When GeSiO$_4$ (I-4) is calculated with r2SCAN, the volume of the unit cell is 184.0 Å³, the number of formula units Z is 2 and the volume per atom is 15.33 Å³.
When Nb$_3$V$_2$Ga$_3$H (P6$_3$/mcm) is calculated with r2SCAN, the volume of the unit cell is 253.4 Å³ and the number of atoms in the cell is 18.
We ran r2SCAN+rVV10 on SbS$_2$ (P-3m1) and found that its unit cell volume is 70.41 Å³ and its number of atoms in the cell is 3.
When ZrIrPtNi (Pmmm) is calculated with LDA, the conventional cell volume is 57.87 Å³ and the number of formula units Z is 1.
When Cd$_4$SnSeTe$_4$ (P4mm) is calculated with LDA (remark: doubtful: the cell's symmetry or starting geometry may have kept it from a lower structure), the unit cell volume is 246.7 Å³ and the number of atoms in the cell is 10.
When ordered W$_{0.5}$Mo$_{0.5}$Si$_{1.25}$Ge$_{0.75}$ (I4mm) is calculated with r2SCAN, the unit-cell volume is 336.1 Å³ and the number of atoms in the cell is 24.
When Ti$_3$NbB$_4$ (Pm) is calculated with MACE-MPA-0 (machine-learned potential), the unit-cell volume (Z = 1) is 86.49 Å³ and the volume per atom is 10.81 Å³.
We ran PBEsol on In$_2$GaAs$_2$Sb (Imm2) and found that its unit-cell volume is 338.3 Å³, its number of formula units Z is 2 and its volume per atom is 28.19 Å³.
When AuCu3-type LuPt$_3$ is calculated with optB86b-vdW, the unit cell volume (Z = 1) is 66.64 Å³ and the volume per atom is 16.66 Å³.
When Ga$_5$InN$_6$ (P3m1) is calculated with r2SCAN, the unit-cell volume is 145.3 Å³, the number of formula units Z is 1 and the volume per atom is 12.11 Å³.
When KGdThTe6 (Amm2) is calculated with r2SCAN+rVV10, the volume of the unit cell (18 atoms) is 644.6 Å³.
We ran PBEsol on RbLaMg2O4 (P4/mmm) and found that its cell volume is 121.9 Å³ and its number of atoms in the cell is 8.